Computed values

formula; space group; case; method; remark; result; experimental value
NaMnP2O7; P21; -; r2SCAN+U; -; "distance between the nearest phosphorus and oxygen atoms 1.50 Å; distance between the nearest manganese and oxygen atoms 1.93 Å; distance between the nearest sodium and oxygen atoms 2.33 Å"; -
hexagonal Nb4AuC2S; P-6m2; -; DFT (r2SCAN); -; "distance between the nearest niobium and carbon atoms 2.17 Å; distance between the nearest niobium and sulfur atoms 2.58 Å; distance between the nearest niobium and gold atoms 2.90 Å"; -
cubic Zn4P6ON12; I-43m; interstitial N; r2SCAN with HSE06 band edges; -; "E(+/0) - E_VBM 1.31 eV; E_CBM - E(+/0) 3.32 eV; E(0/-) - E_VBM 3.18 eV; E_CBM - E(0/-) 1.45 eV"; -
monoclinic intermetallic Mg2In3Bi2; C2/m; -; r2SCAN+rVV10; -; "CIE L* 88; color coordinate a* -1; yellowness (b*) -3; CIE 1976 a,b chroma 3"; -
FrTl5Br6; C2/m; -; r2SCAN+rVV10; -; ΔH_f -1.1 eV per atom; -
rhombohedral Tl2AgMoCl6 (thallium silver molybdenum chloride); R-3m; -; r2SCAN+U+rVV10; -; "Tl 6s orbital occupancy per atom 2.0; barycentre of the filled part of the Tl 6s band referenced to the valence band edge E_v -3.65 eV; Tl 6p orbital occupancy per atom 0.7; Ag 4d orbital occupancy per atom 9.9; barycentre of the filled part of the Ag 4d band referenced to the valence band edge E_v -1.86 eV; Mo 4d orbital occupancy per atom 4.6"; -
orthorhombic La3SnN2 (lanthanum tin nitride); Pmmn; -; DFT (r2SCAN); -; volume 25 Å^3/atom; -
trigonal BaMg2P2 (barium magnesium phosphide); P-3m1; H interstitial defect; hybrid DFT (HSE06); -; "E(+/-) - E_VBM 1.09 eV; E_CBM - E(+/-) 0.69 eV"; -
orthorhombic Ir2In2B (iridium indium boride); Immm; -; DFT (r2SCAN); -; "reflectance (λ = 450 nm) 32 %; reflectance (λ = 550 nm) 41 %; reflectance (λ = 633 nm) 50 %; reflectance (λ = 650 nm) 51 %"; -
Bi2Si3O9; P63/m; Ir substituting for Si, 1 in 6; DFT-PBEsol; -; "total spin magnetic moment of the cell 1 μ_B; highest spin magnetic moment among all atomic sites 0.394 μ_B"; -
monoclinic Rb3BAs2; C2/c; -; r2SCAN+rVV10; -; "C11 30.8 GPa; C12 12.1 GPa; C13 14.1 GPa; C22 27.0 GPa; C23 12.6 GPa; C33 31.0 GPa"; -
monoclinic intermetallic Fe2Ir; C2/m; (001) face, 5.8 Å film; hybrid DFT (HSE06); doubtful: it includes the strain energy of another functional's geometry; E_surf 2.4 J m-2; -
tetragonal InGa2I3 (indium gallium iodide); I4/mmm; -; r2SCAN+rVV10 shifted to the HSE06 gap; -; "computed onset–gap separation (E_onset − E_gap) 0.16 eV; direct optical absorption onset E_onset at 10 μm⁻¹ 2.53 eV; direct contribution to the absorption coefficient at 589 nm 3.4 per μm; ideal solar cell efficiency η (thickness L = 0.5 μm, direct absorption) 26.9 %"; -
tetragonal NaAlTe2 (sodium aluminum telluride); I-42d; -; optPBE-vdW; -; ΔH_f -0.7 eV per atom; -
Cd5S4Te; I-4m2; (100) surface, 8.5 Å film; DFT (r2SCAN); -; E_surf 0.4 J m-2; -
triclinic intermetallic La2Co; P-1; -; DFT (r2SCAN); -; N(E_F) 0.65 per eV per atom; -
orthorhombic intermetallic Ba2Mg5Ag4; Fmmm; -; DFT (r2SCAN); -; "Ba-5d N(E_F) per eV per Ba atom 0.81; Ag-4d N(E_F) per eV per Ag atom 0.023"; -
tetragonal intermetallic Ti3NbCu2; P4/mmm; -; DFT-PBEsol; -; "theoretical density 6.750 g cm⁻³; mean nearest-neighbor separation 2.673 Å; unit cell dimension a 3.167 Å; c-axis length 8.918 Å; mean bond length at the Nb site for 14-fold coordination 2.902 Å"; -
BaAu2Al2; I4/mmm; -; DFT (r2SCAN); -; volume 23 Å^3/atom; -
tetragonal intermetallic NbRh3Zn2; P4/mmm; -; DFT (r2SCAN); -; "reflectance (λ = 450 nm) 51 %; reflectance (λ = 550 nm) 50 %; reflectance (λ = 633 nm) 50 %; reflectance (λ = 650 nm) 50 %"; -
orthorhombic Ca2AgSi3 (calcium silver silicide); Fmmm; -; DFT (r2SCAN); -; "free-carrier plasma energy without interband screening 1.93 eV; minimum Drude plasma frequency over polarization directions 1.61 eV; energy of the lowest plasmon mode 13.56 eV; total solar absorptance of an opaque surface 58 %; visible light transmittance of a 10 nm film 27 %; hyperbolic window width 0.02 eV"; -
rock-salt ZrN; -; -; DFT (r2SCAN); -; B_0 264 GPa; bulk modulus 248 GPa
orthorhombic Sc2VC3 (scandium vanadium carbide); Pbam; -; DFT (r2SCAN); -; N(E_F) 0.40 per eV per atom; -
ThCr2Si2-type BaRh2As2; -; -; DFT-PBEsol; -; ΔH_f -0.8 eV per atom; -
orthorhombic SrRuO3 (strontium ruthenium oxide); C222_1; -; DFT (r2SCAN); -; theoretical density 6.21 g cm⁻³; SrRuO3 (orthorhombic perovskite, Pnma): density 6518 kg/m³
orthorhombic intermetallic WMnFe; Imma; -; DFT (r2SCAN); -; ρλ figure of merit along the worst transport axis 26.0 ×10⁻¹⁶ Ω m²; -
cubic intermetallic CaPdAu4; F-43m; -; DFT-PBEsol; -; frequency of the lowest Γ-point optical mode (negative values denote imaginary frequencies) 33.05 cm^-1; -
Pb2VO2(SeO3)2Cl; P21; -; r2SCAN with spin–orbit coupling; -; r2SCAN gap with SOC 1.61 eV; Pb2VO2(SeO3)2Cl (monoclinic): band gap 2.41 eV
matlockite-type PbBrF; -; -; revPBE; "it relaxed far from the starting structure; from a calculation that gave no moduli"; "stiffness matrix element C11 41.3 GPa; stiffness matrix element C12 12.9 GPa; stiffness matrix element C13 0.3 GPa; stiffness matrix element C33 0.5 GPa; stiffness matrix element C44 0.1 GPa; stiffness matrix element C66 14.0 GPa"; -
triclinic ZnCdAl2Br8 (zinc cadmium aluminum bromide); P1; on the lattice of ZnCdAl2Cl8; rVV10; without LO-TO splitting; maximum zone-center phonon frequency (no LO-TO splitting) 436 cm^-1; -
triclinic BaSrAmHfO6; P-1; -; DFT (r2SCAN); -; ΔH_f -3.3 eV per atom; -
cubic HgRh2Se4 (mercury rhodium selenide); Fd-3m; -; DFT (r2SCAN); -; "V_zz(Hg) 0.00 ×10²¹ V/m²; V_zz(Rh) -2.77 ×10²¹ V/m²; EFG asymmetry parameter η at the Rh site 0.00; V_zz(Se) 7.20 ×10²¹ V/m²; EFG asymmetry parameter η at the Se site 0.00"; -